Calculated properties

crystal  space group  theory  imaginary part of the interband dielectric function at 3 eV  imaginary part of the interband dielectric function at 5 eV
RhZr₃Se  Cmcm  DFT (r2SCAN)  12  10